First-principles data

compound  space group  functional  result
InYN2  C2/m  SevenNet-l3i5+D3(BJ) (machine-learned potential)  cell volume 326.5 Å³; number of atoms in the cell 24; volume per atom 13.60 Å³
AgCuNiSn  P21/m  r²SCAN  volume of the unit cell (8 atoms) 120.4 Å³; volume per atom 15.05 Å³
PdPtSe2  P42/m  r²SCAN  volume of the conventional unit cell (Z = 4) 318.9 Å³
Rh2MgSrGe2  P-3m1  LDA  cell volume V 111.5 Å³; number of formula units Z 1
Bi4K5SbS10  R-3m  r²SCAN+rVV10  unit cell volume (hexagonal axes) 1594 Å³; number of atoms in the cell 60
PtW3Hf2  R-3m  r²SCAN  cell volume (hexagonal axes, Z = 3) 321.2 Å³
Cd2RuTa3  P4/mmm  r²SCAN+D3(BJ)  unit cell volume 105.5 Å³; number of formula units Z 1
In4Al3NAs6  R3m  r²SCAN  cell volume (hexagonal axes) 1011 Å³; number of atoms in the cell 42; volume per atom 24.06 Å³
Bi2Ga2Sr  P6_3/mmc  r²SCAN  cell volume V (10 atoms) 317.3 Å³
Zn2CdS2Se  P3m1  r²SCAN  unit cell volume (Z = 1) 135.1 Å³
La2NiIr  P21/m  r²SCAN  cell volume V (8 atoms) 187.5 Å³
BiSc2Te  C2/m  PBEsol  volume of the unit cell (8 atoms) 202.6 Å³
Ca2Bi4Ti5O18  Aea2  r²SCAN  unit cell volume 1435 Å³; number of atoms in the cell 116
PbOS  P4/nmm  PBE+D3(BJ)  unit cell volume (6 atoms) 103.5 Å³; volume per atom 17.25 Å³
GeZr2S3Se3  P3m1  rVV10  unit cell volume 212.8 Å³; number of atoms in the cell 9; volume per atom 23.64 Å³
Cd4As2Se  P-6m2  r²SCAN  cell volume V (Z = 1) 206.9 Å³; volume per atom 29.56 Å³
InGa3S4  P3m1  PBE+D3(BJ)  volume of the unit cell 180.8 Å³; number of formula units Z 1
SnCdBaAs2  Cmc2_1  r²SCAN+rVV10  cell volume V 607.2 Å³; number of formula units Z 4; volume per atom 30.36 Å³
Al6Ru  R-3  r²SCAN  unit cell volume (hexagonal axes) 311.7 Å³; number of formula units Z 3
ordered CoGa0.25Al0.75  Pmmm  r²SCAN  cell volume V (8 atoms) 90.33 Å³
RuP8  C2/m  r²SCAN  unit cell volume 320.0 Å³; number of atoms in the cell 18; volume per atom 17.78 Å³
NiFe2Mn2  Fmm2  PBE  cell volume 225.3 Å³; number of formula units Z 4
alpha-InCuSe2  -  MACE-MPA-0 (machine-learned potential)  cell volume V (Z = 4) 406.8 Å³; volume per atom 25.43 Å³
SnAuMgLi  F-43m  r²SCAN  conventional cell volume 290.9 Å³; number of atoms in the cell 16